DFT results

With DFT (r2SCAN), we obtain for barium metaphosphate (BaP2O6) (Pna2_1) a net moment per formula unit of 0.00 μB.